PBE predicts that Hf3ZrV2Re6 [P3m1] has a unit cell volume of 205.4 Å³ and a number of formula units Z of 1.
r²SCAN predicts that orthorhombic ScTi₃V₄W₄B₈C₄ [Pmm2] has a unit cell volume of 241.2 Å³, a number of formula units Z of 1 and a volume per atom of 10.05 Å³.
r²SCAN+rVV10 predicts that pyrochlore Y2Ge2O7 [Fd-3m] has a unit-cell volume (Z = 8) of 968.0 Å³.
HSE06+D3 gives Sb2S3 [P21/c] a volume of the unit cell (Z = 4) of 478.0 Å³ and a volume per atom of 23.90 Å³.
r²SCAN+U+rVV10 gives Rb3MnCl6 [P21/c] a unit cell volume (Z = 2) of 606.0 Å³.
r²SCAN+rVV10 gives tetragonal KScTe₂ [I4/mcm] a volume of the conventional unit cell (16 atoms) of 553.3 Å³.
PBEsol predicts that trigonal Cd₂HgSe₃ [P3m1] has a cell volume of 171.3 Å³, a number of atoms in the cell of 6 and a volume per atom of 28.55 Å³.
PBE gives monoclinic HfZrNiP [P2₁/m] a volume of the unit cell (Z = 2) of 132.4 Å³.